Simulation summary

| compound | space group | case | functional | remark | result |
|---|---|---|---|---|---|
| Al₄Sc₂Sr₆O₁₅ | #5 | - | r²SCAN | - | electronic permittivity 3.38; ionic permittivity 12.6; refractive index 1.84; birefringence 0.012; reflectance below the gap 0.087; electronic polarisability 38.6 Å³ per formula unit |
| Nb₂SiS₁₀ | #18 | - | HSE | - | theoretical band gap 1.14 eV |
| IrRh₂MgB | #123 | - | r²SCAN | - | states at the Fermi level 0.49 per eV per atom |
| Zn₃Mo₃C | #227 | - | r²SCAN | - | states at the Fermi level 0.12 per eV per atom |
| C7H7ClCoN2O4 | C2/c | - | r2SCAN+rVV10 | - | elastic constant (C46) 1.3 GPa |
| YHf2N3 | P-3m1 | +2% uniaxial strain along [0001], other dimensions held | mBEEF | - | density of states within about 0.2 eV of the Fermi level 0.247 states/eV per atom; energy relative to the unstrained cell 6.283 meV/atom; uniaxial stress, positive in tension 8.531 GPa |
| zirconium monogermanide | #62 | - | r²SCAN | - | states at the Fermi level per eV per atom of its element (Zr 4d) 0.28; states at the Fermi level per eV per atom of its element (Ge 4s) 0.005; states at the Fermi level per eV per atom of its element (Ge 4p) 0.048 |
| NaHg2O2I | P6222 | - | r²SCAN | - | theoretical band gap 1.86 eV |
| In7Te | Fm-3m | - | r2SCAN, with independent particles | - | film's extinction coefficient k at 193 nm 1.85; film's refractive index n at 193 nm 0.23 |
| clinoenstatite (MgSiO3) | P21/c | Si on Mg's site, site 4e at 0.24 0.01 0.46 | HSE | further charges may be stable | emission width at 300 K (hole capture at charge +1) 0.99 eV |
| MgZrB₂O₆ | #148 | - | r2SCAN, harmonic | - | lowest optical phonon at Γ (negative if imaginary) by r2SCAN 174 cm⁻¹; highest phonon at Γ without the LO shift by r2SCAN 1236 cm⁻¹; lowest phonon among the waves that double the cell (negative if imaginary) by r2SCAN 103 cm⁻¹; most imaginary phonon (negative, or 0 if there is none) by r2SCAN 0 cm⁻¹; top of the phonon spectrum by r2SCAN 1396 cm⁻¹; mean phonon frequency by r2SCAN 537 cm⁻¹ |
| Ga₃N₂As | #156 | -2% (101̄0) biaxial strain | r2SCAN+rVV10+SOC | - | volume 14.2 Å³ per atom |
| Pt₂LaCa₂ | #11 | - | r²SCAN | - | plasma frequency 2.67 eV; rms Fermi velocity 3.99 ×10⁵ m/s; resistivity times mean free path 29.3 ×10⁻¹⁶ Ω m²; lowest plasma frequency 2.34 eV; highest plasma frequency 2.99 eV; resistivity times mean free path along best axis 24.2 ×10⁻¹⁶ Ω m² |
| CsCeAgS3 | Cmcm | - | r2SCAN+rVV10 | - | field gradient Vzz (Cs) 6.77 ×10²¹ V/m²; field gradient's asymmetry (Cs) 0.14; quadrupole coupling size (Cs) 0.562 MHz; highest NQR line (Cs) 0.120 MHz; field gradient Vzz (Ag) -3.62 ×10²¹ V/m²; field gradient's asymmetry (Ag) 0.56 |
| Ti₃Mn₃Te₂O₁₆ | #8 | - | r2SCAN+U | - | effective density of valence states at 300 K 3.4e+20 per cm³; distance to the next valence band of its spin 0.43 eV; distance to the valence top of the other spin 1.16 eV |
| EuCrPoO6 | P-31c | - | r²SCAN | - | mean Bader charge (Eu) 2.14 e; mean Bader charge (Cr) 1.98 e; mean Bader charge (Po) 2.86 e; mean Bader charge (O) -1.16 e |
| Sr3LaSb3 | Cc | - | r2SCAN+rVV10 | - | volume 34.5 Å³ per atom |
| manganese bismuth telluride | #166 | - | PBE, Reuss's bound, as under hydrostatic pressure | - | bulk modulus 10 GPa |
| Sn₃Ta₂Te₁₀ | #164 | +2% (0001) biaxial strain | r2SCAN+D3(BJ) | - | density of states within about 0.4 eV of the Fermi level 0.495 states/eV per atom; energy relative to the unstrained cell 6.792 meV/atom; mean in-plane stress, positive in tension 1.791 GPa |
| (001) Hf₃₁CaC₁₆N₁₆ surface | #8 | - | r²SCAN | - | surface energy 1.64 J/m² |
| NaCs₂SbS₄ | #70 | - | r2SCAN+rVV10 | - | energy above hull 80 meV/atom; cohesive energy 3.22 eV/atom; density 3.27 g/cm³; formation energy with spin-orbit coupling -0.989 eV/atom |
| Ti₈MgO₁₆ | #1 | - | r2SCAN+U | - | electron mass (at 9° from b) 1.2 m_e; electron mass (at 8° from the normal to the ab plane) 3.1 m_e; electron mass (at 6° from the normal to the bc plane) 16 m_e |
| AlGa₃N₄ | #156 | -1.2% (0001) biaxial strain | r²SCAN | - | energy relative to the unstrained cell 4.910 meV/atom; mean in-plane stress, positive in tension -5.751 GPa |
| SnFe₂CrC | #12 | - | r²SCAN | - | elastic constant (C46) 6.9 GPa |